Calculated properties

Compound & Space group & Method & Volume of the conventional unit cell [Å³] & Number of atoms in the cell \\
\hline
mercury zinc selenide HgZn₂Se₃ & Imm2 & r2SCAN+rVV10 & 292.4 & 12 \\